[HSE] LiMn3S4F2 in P-3m1: average DOS within approximately ±0.4 eV of the Fermi level = 0.142 states/eV per atom, near-EF spin polarization = 99.92 %, maximum site-projected spin moment = 4.288 μ_B
[r²SCAN] ordered CoSi0.5Ge0.5 in Cm: average DOS within approximately ±0.4 eV of the Fermi level = 0.570 states/eV per atom, mixing energy relative to CoGe and CoSi in the C2/m structure = 20.93 meV atom⁻¹
[r2SCAN+SOC] CaMg6In4 in P-6m2: average DOS within approximately ±0.4 eV of the Fermi level = 0.342 states/eV per atom
[GGA-PBEsol] ZrAuSn in Pnma: average DOS within approximately ±0.4 eV of the Fermi level = 0.452 states/eV per atom
[r²SCAN] Sr4Pt3Ga in Pmm2, point defect Va_{Sr}[0] (next to 6 Pt), 32-atom supercell: average DOS within approximately ±0.4 eV of the Fermi level = 0.422 states/eV per atom
[HSE12s] Zr4Mo4CN7 in Pm, point defect Va_{N}[0] (site 1 of 7), 32-atom supercell: average DOS within approximately ±0.4 eV of the Fermi level = 0.303 states/eV per atom
[HSE] rock-salt ScS in Fm-3m, Li substituting for Sc, 25% Li: average DOS within approximately ±0.4 eV of the Fermi level = 0.203 states/eV per atom
[OFR2] TaNb2WSe8 in Pmm2: average DOS within approximately ±0.4 eV of the Fermi level = 0.568 states/eV per atom
[WC] ZrV2C in Cmcm: average DOS within approximately ±0.4 eV of the Fermi level = 0.847 states/eV per atom
[SOGGA] CoPd3Si8 in Cmmm: average DOS within approximately ±0.4 eV of the Fermi level = 0.243 states/eV per atom
[BEEF-vdW] Ta4CdC3 in P63/mmc: average DOS within approximately ±0.4 eV of the Fermi level = 0.292 states/eV per atom
[GGA-PBEsol] HfZrTi2V2Ru2 in P-4m2: average DOS within approximately ±0.4 eV of the Fermi level = 1.059 states/eV per atom, maximum site-projected spin moment = 1.644 μ_B
[r²SCAN] Mn23C6 in Fm-3m, Li substituting for Mn (3-fold site), 1 in 23 (remark: doubtful: the cell isn't fully relaxed): average DOS within approximately ±0.4 eV of the Fermi level = 0.719 states/eV per atom, near-EF spin polarization = 3.23 %, total magnetic moment per cell = 4.242 μ_B, maximum site-projected spin moment = 3.554 μ_B
[SCAN] ordered Hf0.5Ti0.5Te2 in C2/m: average DOS within approximately ±0.4 eV of the Fermi level = 0.386 states/eV per atom
[r2SCAN+SOC] Pt2PdGa in Fmmm: average DOS within approximately ±0.4 eV of the Fermi level = 0.590 states/eV per atom
[LDA] CoNiAgSb4 in C2/m: average DOS within approximately ±0.4 eV of the Fermi level = 0.572 states/eV per atom